First-principles data

Within r2SCAN+rVV10, Ca3Pt (Cmcm) is found to have a volume per atom of 30.2 Å³/atom.

Cl2H12Sr7 (No. 174) was studied in HSE06, where its calculated lowest direct bandgap equals 5.02 eV and its calculated Eg (with SOC) equals 4.94 eV.

Within r2SCAN+rVV10, MoSe10Ta4 (No. 160) is found to have an electric field gradient Vzz at Mo of -8.43 ×10²¹ V/m², a quadrupole asymmetry parameter for molybdenum of 0.00, a Mo quadrupolar coupling magnitude of 4.48 MHz and a highest ν_NQR(Mo) of 1.34 MHz.

I8MgMn3 (No. 166) was studied in r2SCAN+U+rVV10, where its ΔEf equals -0.94 eV/atom.

Ga3Ge2MnSc3 (No. 189) was studied in r²SCAN, where its shear modulus G equals 60.5 GPa, its elastic modulus equals 150 GPa, its Poisson's coefficient ν equals 0.24, its density equals 5.79 g/cm3, its incompressibility K equals 94.4 GPa and its universal anisotropic index equals 0.25.

La2CoIn (P4/mmm) was studied in r²SCAN, where its La magnetic moment equals -0.17 Bohr magnetons, its Co magnetic moment equals 1.67 Bohr magnetons and its In magnetic moment equals 0.04 Bohr magnetons.

Within r²SCAN, O6RuY3 (No. 148) is found to have an average atomic basin volume of yttrium from Bader analysis of 12.3 Å3, an average atomic basin volume of ruthenium from Bader analysis of 12.7 Å3 and an average atomic basin volume of oxygen from Bader analysis of 13.4 Å3.

Ta2RhAu3 (Pm) was studied in PBEsol, where its density of states N(E) averaged over approximately EF ± 0.4 eV equals 0.683 states/eV per atom, its highest zone-center phonon frequency of the computed cell equals 189.3 1/cm and its energy of mixing ΔE_mix (reference states: TaRh2 and TaAu2, both in space group Cmcm) equals 23.83 meV per atom.

Ca3O6W(11-20) (No. 146) (against: GaN) was studied in HSE06, as a correction to r2SCAN (remark: a learned potential puts a cut that couldn't be used 0.31 J/m² lower), where its surface ionisation energy calculated with HSE06 equals 7.39 eV and its surface electron affinity χ calculated with HSE06 equals 2.30 eV.

Within r²SCAN, LiLa2In (Fm-3m) is found to have a volume per atom of 30.6 Å³/atom.

Within HSE06, interstitial H in Ca5MgTe6 (C2/m) is found to have a charge-state transition level (+/-) referenced to the VBM of 1.11 eV and a charge-state transition level (+/-) under the CBM of 1.26 eV.

Fe3Ge (No. 223) was studied in PBEsol, where its R(589 nm) equals 53.98 %, its refractive index at a wavelength of 589 nm equals 2.873, its extinction coefficient at 589 nm equals 3.158, its refractive index at a wavelength of 193 nm equals 1.654 and its extinction coefficient at 193 nm equals 2.051.